Calculated properties

According to LDA+SOC, Zr2Sn (P63/mmc) (remark: doubtful) has a density of states within about 0.2 eV of the Fermi level of 0.436 states/eV per atom.